Calculated properties

With r2SCAN+U, we obtain for Li2VO2(PO4) (#33) a total magnetic moment of 0.00 μB per formula unit.

Calculations on Na2VMoO4 (#12) with PBEsol (remark: doubtful; another spin order may be lower) yield a total magnetic moment of 0.72 μB per formula unit.

Calculations on dolomite-type BaTi(BO3)2 (R-3) with r2SCAN yield a total magnetic moment of 0.00 μB per formula unit.

Calculations on EuAgBi (#186) with HSE06 yield a total magnetic moment of 7.00 μB per formula unit.

With r2SCAN, we obtain for MnPtCo2Ni4 (Pmm2) (remark: another spin order may be lower) a total magnetic moment of 10.36 μB per formula unit.

With r2SCAN, we obtain for double perovskite Ca2ZnTeO6 a total magnetic moment of 0.00 μB per formula unit.

Calculations on Cs4CrSiP4 (#23) with r2SCAN+rVV10 (remark: the magnetic order is undecided) yield a total magnetic moment of 2.0 μB per formula unit.

With r2SCAN, we obtain for MgAu2 (#139) a total magnetic moment of 0.00 μB per formula unit.

With HSE06+D3, we obtain for Ba2YCu4O8 (Cmmm) a total magnetic moment of 1.00 μB per formula unit.

With r2SCAN+rVV10, we obtain for La2GeTe4 (#123) a total magnetic moment of 0.00 μB per formula unit.

With PBE, we obtain for FePdB (#8) (remark: another spin order may be lower) a total magnetic moment of 2.37 μB per formula unit.

Calculations on Ti2Ni3As4 (#6) with r2SCAN+rVV10 (remark: the magnetic order is undecided) yield a total magnetic moment of 0.07 μB per formula unit.

With HSE06, we obtain for Zn3BeS4 (#160) a total magnetic moment of 0.00 μB per formula unit.

With r2SCAN+U+rVV10, we obtain for HgFeI4 (#82) a total magnetic moment of 0.00 μB per formula unit.

With r2SCAN+rVV10, we obtain for OsCl2F3 (#2) a total magnetic moment of 0.00 μB per formula unit.

Calculations on Cu2FeF4 (#91) with r2SCAN yield a total magnetic moment of 0.00 μB per formula unit.

With HSE06, we obtain for CaZrCo2 (#123) (remark: another spin order may be lower) a total magnetic moment of 2.02 μB per formula unit.

With r2SCAN+rVV10, we obtain for HgAu2Se2 (#92) a total magnetic moment of 0.00 μB per formula unit.

Calculations on LiZn2InTe4 (#121) with r2SCAN yield a total magnetic moment of 0.00 μB per formula unit.

Calculations on B2 AuCd (Pm-3m) with r2SCAN yield a total magnetic moment of 0.00 μB per formula unit.

Calculations on Sn5S6 (C2/m) with r2SCAN+rVV10 yield a total magnetic moment of 0.00 μB per formula unit.

Calculations on NbMoF6 (#225) with HSE12s yield a total magnetic moment of 1.00 μB per formula unit.

With r2SCAN, we obtain for La4YbSi3O13 (#173) a total magnetic moment of 0.00 μB per formula unit.

Calculations on Ag3Ga (#187) with r2SCAN yield a total magnetic moment of 0.00 μB per formula unit.

Calculations on LiTb2Ir2 (#71) with r2SCAN+rVV10 (remark: 4f moments left out) yield a total magnetic moment of 0.00 μB per formula unit.

Calculations on V2S3Se (#156) with PBE+D3(BJ) yield a total magnetic moment of 0.25 μB per formula unit.

Calculations on FeB3 (P21/m) with PBEsol yield a total magnetic moment of 0.00 μB per formula unit.

With r2SCAN+U, we obtain for NiFeHfO5 (P-1) a total magnetic moment of 0.00 μB per formula unit.

With r2SCAN, we obtain for OsPt3B (#164) a total magnetic moment of 0.00 μB per formula unit.

With r2SCAN+rVV10, we obtain for Tl2Hg2Cd4Te7 (#8) a total magnetic moment of 0.00 μB per formula unit.

With PBE, we obtain for Hf3Ta2N3 (#139) a total magnetic moment of 0.00 μB per formula unit.

Calculations on La2TcO5 (#11) with r2SCAN yield a total magnetic moment of 0.00 μB per formula unit.